First-principles data

| Crystal | Space group | Theory | Result |
|---|---|---|---|
| hexagonal Sc$_{3}$RhIn$_{3}$Ge$_{2}$ | No. 189 | DFT (r2SCAN) | shortest In–Ge bond length 2.70 Å; shortest Rh–In bond length 2.71 Å; shortest Sc–Rh bond length 2.86 Å |
| CoNb4Se8 | P63/mmc | DFT (r2SCAN) | shortest Co–Se bond length 2.53 Å; shortest Nb–Se bond length 2.57 Å |
| triclinic Co$_{4}$Ni$_{7}$Ir | No. 2 | DFT (r2SCAN) | Co–Co nearest-neighbor distance 2.43 Å; shortest Co–Ni bond length 2.43 Å; Ni–Ni nearest-neighbor distance 2.43 Å; shortest Ni–Ir bond length 2.50 Å |
| tetragonal MgPd$_{4}$ | No. 87 | DFT (r2SCAN) | shortest Mg–Pd bond length 2.76 Å |
| zinc pertechnetate (ZnTc2O8) | P-3m1, no. 164 | r²SCAN+rVV10 | shortest Tc–O bond length 1.69 Å; shortest Zn–O bond length 2.04 Å |
| La3Co4Al4 | I-43m | DFT (r2SCAN) | shortest Co–Al bond length 2.40 Å; shortest La–Al bond length 3.10 Å |
| orthorhombic Ba$_{2}$CuAsP | No. 36 | r²SCAN+rVV10 | shortest Cu–P bond length 2.29 Å; shortest Cu–As bond length 2.39 Å; shortest Ba–P bond length 3.17 Å |
| rhombohedral TlIBr$_{2}$ | No. 166 | r²SCAN+rVV10 | shortest I–Br bond length 2.72 Å; shortest Tl–Br bond length 3.27 Å |
| monoclinic CsTl$_{2}$NpBr$_{6}$ | No. 14 | r²SCAN+U | shortest Np–Br bond length 2.90 Å; shortest Tl–Br bond length 3.26 Å; shortest Cs–Br bond length 3.50 Å |
| monoclinic Ag$_{2}$Zn$_{5}$Ga$_{5}$ | No. 12 | DFT (r2SCAN) | shortest Ag–Zn bond length 2.65 Å; shortest Zn–Ga bond length 2.65 Å; Zn–Zn nearest-neighbor distance 2.65 Å; shortest Ag–Ga bond length 2.66 Å |
| monoclinic Ba$_{2}$GdMoO$_{6}$ | No. 12 | r²SCAN+U | shortest Mo–O bond length 1.91 Å; shortest Gd–O bond length 2.26 Å; shortest Ba–O bond length 2.80 Å |
| rhombohedral K$_{2}$MgMnCl$_{6}$ | No. 166 | r²SCAN+U+rVV10 | shortest Mg–Cl bond length 2.44 Å; shortest Mn–Cl bond length 2.49 Å; shortest K–Cl bond length 3.49 Å |
| tetragonal Ta$_{4}$S$_{9}$Cl$_{8}$ | No. 107 | r²SCAN+rVV10 | S–S nearest-neighbor distance 2.06 Å; shortest Ta–Cl bond length 2.32 Å; shortest Ta–S bond length 2.48 Å |
| tetragonal Co$_{2}$CrAl | No. 123 | DFT (r2SCAN) | shortest Co–Cr bond length 2.43 Å; shortest Co–Al bond length 2.49 Å |
| orthorhombic C$_{4}$H$_{5}$N$_{3}$O$_{5}$ | No. 36 | r²SCAN+rVV10 | shortest H–O bond length 0.97 Å; shortest H–N bond length 1.03 Å; shortest C–O bond length 1.22 Å; shortest C–N bond length 1.30 Å |
| trigonal Rb$_{3}$AgMg$_{2}$Cl$_{9}$ | No. 164 | r²SCAN+rVV10 | shortest Mg–Cl bond length 2.47 Å; shortest Ag–Cl bond length 2.57 Å; shortest Rb–Cl bond length 3.51 Å |
| triclinic C$_{13}$H$_{13}$F$_{2}$IN$_{2}$ | No. 2 | r²SCAN+rVV10 | shortest C–H bond length 1.08 Å; shortest C–N bond length 1.34 Å; shortest C–F bond length 1.35 Å; C–C nearest-neighbor distance 1.38 Å; shortest C–I bond length 2.11 Å |
| beta-K2SO4-type Tl$_{2}$SeO$_{4}$ | - | DFT (r2SCAN) | shortest Se–O bond length 1.65 Å; shortest Tl–O bond length 2.65 Å |
| orthorhombic ordered In$_{0.5}$Ga$_{0.5}$F$_{2}$ | No. 63 | DFT (r2SCAN) | shortest Ga–F bond length 1.85 Å; shortest In–F bond length 2.69 Å |
| orthorhombic ZrCu$_{7}$Al$_{5}$ | No. 44 | DFT (r2SCAN) | Cu–Cu nearest-neighbor distance 2.44 Å; shortest Cu–Al bond length 2.47 Å; shortest Zr–Al bond length 2.88 Å |
| monoclinic Ca$_{5}$P$_{2}$ | No. 15 | r²SCAN+rVV10 | shortest Ca–P bond length 2.89 Å |
| orthorhombic ordered V$_{3}$Ge$_{0.75}$Si$_{0.25}$ | No. 47 | DFT (r2SCAN) | V–V nearest-neighbor distance 2.29 Å; shortest V–Si bond length 2.60 Å; shortest V–Ge bond length 2.64 Å |
| La3Cu4Zn7 | C2/m | DFT (r2SCAN) | shortest Cu–Zn bond length 2.52 Å; shortest La–Cu bond length 3.00 Å |
| hexagonal ordered W$_{0.75}$Mo$_{0.25}$Se$_{2}$ | No. 187 | r²SCAN+rVV10 | shortest Mo–Se bond length 2.53 Å; shortest W–Se bond length 2.53 Å |
| orthorhombic Mg$_{2}$In | No. 59 | DFT (r2SCAN) | shortest Mg–In bond length 2.93 Å |
| trigonal ZrPd$_{3}$Zn$_{2}$ | No. 164 | DFT (r2SCAN) | shortest Pd–Zn bond length 2.53 Å; shortest Zr–Pd bond length 2.73 Å |
| orthorhombic SrAu$_{2}$In$_{5}$ | No. 71 | DFT (r2SCAN) | shortest Au–In bond length 2.74 Å; shortest Sr–Au bond length 3.41 Å |
| monoclinic TiSeS | No. 10 | r²SCAN+rVV10 | shortest Ti–S bond length 2.42 Å; shortest Ti–Se bond length 2.54 Å |
| Hf3Pd4As4 | Pm | DFT (r2SCAN) | shortest Pd–As bond length 2.47 Å; shortest Hf–As bond length 2.63 Å |
| HfMnFe | Imma | DFT (r2SCAN) | Fe–Fe nearest-neighbor distance 2.46 Å; shortest Mn–Fe bond length 2.49 Å; shortest Hf–Fe bond length 2.89 Å |
| monoclinic RaMoN$_{3}$ | No. 12 | DFT (r2SCAN) | N–N nearest-neighbor distance 1.31 Å; shortest Mo–N bond length 1.77 Å; shortest Ra–N bond length 2.76 Å |
| orthorhombic YbNiGe | No. 62 | DFT (r2SCAN) | shortest Ni–Ge bond length 2.44 Å; shortest Yb–Ni bond length 2.88 Å |